Simulation summary

1. Co3InB [Pm-3m]: r²SCAN modulus of rigidity 96.6 GPa, Young's modulus E 246 GPa, Poisson's coefficient ν 0.27, mass per unit volume 8.71 g/cc, bulk modulus B 182 GPa, A_U 0.58
2. Tl2CS3 [C2/c], (100) surface: r2SCAN+rVV10 specific surface energy 0.23 J/m²
3. LaAg3Si2 [C2/m, #12]: r²SCAN ρλ figure of merit along the worst transport axis 41.7 ×10⁻¹⁶ Ω m²
4. Sc12Co6Ga [Im-3, #204]: r²SCAN formation energy per atom -0.22 eV atom⁻¹
5. AgCd2GaSe4 [I-42m], Tm on Cd's site: r2SCAN+rVV10 with HSE06 band edges (remark: 4f levels left out) trap level E_t − E_v (1+/0) 1.43 eV, donor ionization energy (1+/0) 0.01 eV
6. CuGeSiP3 [Cm]: HSE06+SOC electron effective mass along the lightest direction 0.15 m0, largest principal electron effective mass 2.0 m0, conduction-band density-of-states effective mass 0.67 m0, CB effective density of states at room temperature 1.4e+19 cm^-3, effective mass of holes 0.44 m0, smallest principal hole effective mass 0.18 m0
7. Gd2Cu2O2TeS [P4mm]: r²SCAN E_above_hull 76 meV atom⁻¹, atomization energy per atom 5.43 eV atom⁻¹, mass per unit volume 7.64 g/cc, spin-orbit-corrected formation energy per atom -2.087 eV atom⁻¹
8. MnCrNbTe4 [Cm]: r²SCAN incompressibility 45 GPa
9. CaY3Si8 [P-4m2, #115]: r²SCAN density of states at the Fermi level 0.35 per eV per atom
10. Ba2Ag3In5 [P-4m2, #115]: r²SCAN 11 component of the elastic stiffness tensor in Voigt notation 63.6 GPa, 12 component of the elastic stiffness tensor in Voigt notation 30.8 GPa, 13 component of the elastic stiffness tensor in Voigt notation 41.6 GPa, 33 component of the elastic stiffness tensor in Voigt notation 64.1 GPa, 66 component of the elastic stiffness tensor in Voigt notation 13.7 GPa
11. Gd3(SeO3)4F [P63mc, #186]: r²SCAN (remark: has imaginary modes; without LO-TO splitting) highest optical phonon frequency at Γ 875 cm-1
12. ZnSnS3 [R-3, #148]: r2SCAN+rVV10 theoretical band gap E_g 1.69 eV
13. Sc3CuAu2 [P4/mmm, #123]: r²SCAN shortest Sc–Cu distance 2.83 angstrom, shortest Sc–Au distance 2.92 angstrom
14. CuVO2 [C2/m, #12]: r2SCAN+U mass per unit volume 5.38 g/cc
15. ScTiRuIr [F-43m]: r²SCAN R(450 nm) 49 %, R(550 nm) 51 %, R(633 nm) 55 %, R(650 nm) 56 %
16. CuScZrSe4 [Imma, #74]: r²SCAN formation energy per atom -1.43 eV atom⁻¹
17. SnSiSe4 [P-42c]: HSE06+SOC n_i(900 K) 5.2e+16 cm^-3
18. Pd2AlGa [P4/mmm, #123], 1 + 1 superlattice: rev-vdW-DF2 Θ_D (elastic) 257.7 K
19. LaSc2MgCu4 [R-3m, #166]: r²SCAN unscreened free-carrier plasma energy ħω_p 3.25 eV, minimum Drude plasma frequency over polarization directions 3.18 eV, energy of the lowest-lying plasmon 12.19 eV, plasmonic quality factor −ε_1/ε_2 at 633 nm 0.56, α_s (opaque sample) 38 %, luminous transmittance of a 10 nm thick film 38 %
20. anatase TiO2 [I41/amd], interstitial Si: DD-RSH-CAM emission FWHM at room temperature for hole capture in charge state +3 0.84 eV
21. TbCuW2O8 [P-1, #2]: r²SCAN average QTAIM atomic volume of Tb 13.6 Å³, average QTAIM atomic volume of Cu 12.8 Å³, average QTAIM atomic volume of W 9.1 Å³, average QTAIM atomic volume of O 13.0 Å³
22. Cd2Si2PAs3 [C2, #5]: r²SCAN hole effective mass (harmonic mean over directions) 0.195 m0
23. Ca2LiGa3Al4 [P-4m2, #115]: PET-OMat-S (machine-learned potential) polycrystalline shear modulus in the Voigt-Reuss-Hill approximation 32.24 GPa, VRH Young's modulus 79.48 GPa, elastic constant C11 85.84 GPa, elastic constant C12 28.74 GPa, elastic constant C13 27.70 GPa, elastic constant C33 107.8 GPa
24. Fm-3m Co(100) on Pnma CaTiO3(010): r2SCAN+rVV10 (remark: this method failed a lab check: work of separation) interfacial work of separation 1.79 J/m²
25. BiSbO3 [Pnnm, #58], n-type carriers: HSE06+SOC absolute Seebeck coefficient S(T = 300 K) at doping level N = 1e+18 cm⁻³ -534 uV/K, absolute Seebeck coefficient S(T = 300 K) at doping level N = 1e+19 cm⁻³ -337 uV/K, absolute Seebeck coefficient S(T = 300 K) at doping level N = 1e+20 cm⁻³ -154 uV/K, absolute Seebeck coefficient S(T = 300 K) at doping level N = 1e+21 cm⁻³ -38 uV/K
26. Zr2BeBN [R3m, #160]: GGA-PBEsol net magnetization 0.00 Bohr magnetons per atom
27. Ga(SH)S [Pna21, #33]: r2SCAN shifted to the HSE06 gap refractive index extrapolated to infinite wavelength 2.14, ε_inf 4.57, n at 589 nm 2.21, optical birefringence (λ → ∞) 0.055, birefringence Δn at 589 nm 0.042, Abbe no. 20
28. AuSb2Se [C2/m]: r²SCAN interband ε_2 at 0.5 eV 96, interband ε_2 at 0.75 eV 90, interband ε_2 at 1 eV 61, interband ε_2 at 1.25 eV 39, interband ε_2 at 1.5 eV 29, interband ε_2 at 2 eV 12
29. ZnTi(SO4)3 [R3c]: r²SCAN formation energy per atom -1.78 eV atom⁻¹
30. Ni3OF5 [P1, #1]: r2SCAN+U theoretical band gap E_g 1.34 eV
31. Ag2SiS3 [P21/c]: r²SCAN centre of the most intense infrared absorption band 551 cm-1, IR intensity of the most intense mode 613 km/mol, summed IR intensity ΣI_IR 1775 km/mol, maximum polar LO phonon wavenumber 592 cm-1
32. tricalcium borate (Ca3(BO3)2) [R-3c, #167], substitutional Li impurity at the Ca site: r2SCAN with HSE06 band edges (remark: further charges may be stable) zero-phonon line energy E_ZPL for capture of an electron by the defect with charge 0 5.19 eV, E_rel (e⁻ capture at q = 0) 1.31 eV, mean phonon energy of the q → q − 1 electron-capture transition with q = 0 83 meV, lower-bound Huang-Rhys factor for capture of an electron by the defect with charge 0 15.9, classical NMP barrier (e⁻ capture, initial charge state 0) 2.86 eV, photoluminescence peak energy for radiative recombination of a conduction-band electron with the defect in charge state 0 3.88 eV